Ge$_{4}$C (No. 160) was studied in HSE06 hybrid DFT, where its conventional cell volume (hexagonal axes, Z = 6) equals 550.8 Å³.
Mg$_{2}$MnGe$_{2}$ (No. 63) was studied in r2SCAN meta-GGA, where its volume of the conventional unit cell (Z = 4) equals 369.0 Å³.
L12 FeNi3 (Pm-3m) was studied in r2SCAN meta-GGA, where its cell volume V (Z = 1) equals 43.32 Å³.
Within r2SCAN meta-GGA, Ca4SnTe5 (I4/m) is found to have a unit cell volume of 653.6 Å³ and a number of atoms in the cell of 20.